double perovskite Ba2ZnWO6 was studied in revPBE, where its volume of the conventional unit cell (40 atoms) equals 564.0 Å³.
Al2SeSTe (space group Cc, monoclinic) was studied in vdW-DF3-opt1, where its volume of the conventional unit cell equals 527.0 Å³, its number of atoms in the cell equals 20 and its volume per atom equals 26.35 Å³.
Sb2Te2Se3 (space group C2/m, monoclinic) was studied in HSE06+D3(BJ), where its volume of the conventional unit cell equals 391.8 Å³ and its number of atoms in the cell equals 14.
half-Heusler ScNiSb was studied in r²SCAN, where its volume of the conventional unit cell (Z = 4) equals 225.2 Å³.
BaCaSn2O6 (space group Imm2, orthorhombic) was studied in SevenNet-0+D3(BJ) (machine-learned potential), where its volume of the conventional unit cell equals 273.0 Å³ and its number of atoms in the cell equals 20.
Ru2GaAl (space group P4/mmm, tetragonal) was studied in PET-OMAD-S (machine-learned potential), where its volume of the conventional unit cell equals 52.98 Å³ and its number of atoms in the cell equals 4.
Within optB88-vdW, Ni2AuSn (space group Fm-3m, cubic) is found to have a volume of the conventional unit cell of 240.6 Å³ and a number of atoms in the cell of 16.
Within optB88-vdW, ZrC (space group P6_3/mmc, hexagonal) is found to have a volume of the conventional unit cell of 52.77 Å³ and a number of atoms in the cell of 4.
GaAl2P3 (space group C2221) was studied in GGA-PBEsol, where its volume of the conventional unit cell equals 488.5 Å³, its number of formula units Z equals 4 and its volume per atom equals 20.35 Å³.
Rh3Ir5 (space group P4/mmm, tetragonal) was studied in r²SCAN, where its volume of the conventional unit cell equals 112.2 Å³ and its number of formula units Z equals 1.
CaPbTe2 (space group P4/mmm, tetragonal) was studied in PET-MAD-S 1.6 (machine-learned potential), where its volume of the conventional unit cell (4 atoms) equals 135.0 Å³.
Sb2P9 (space group C2/c, monoclinic) was studied in vdW-DF3-opt2, where its volume of the conventional unit cell (Z = 8) equals 2111 Å³ and its volume per atom equals 23.99 Å³.
Li2PdSb (space group F-43m, cubic) was studied in r²SCAN, where its volume of the conventional unit cell (Z = 4) equals 254.4 Å³ and its volume per atom equals 15.90 Å³.
Within GGA-PBEsol, Cd3Mg3S5Te (space group P3m1) is found to have a volume of the conventional unit cell of 300.5 Å³, a number of atoms in the cell of 12 and a volume per atom of 25.04 Å³.
Within GGA-PBEsol, Ta2AuAl (space group P4mm) is found to have a volume of the conventional unit cell (4 atoms) of 67.05 Å³.
TaNi2Cu (space group Pmmn, orthorhombic) was studied in GGA-PBEsol, where its volume of the conventional unit cell equals 97.68 Å³, its number of formula units Z equals 2 and its volume per atom equals 12.21 Å³.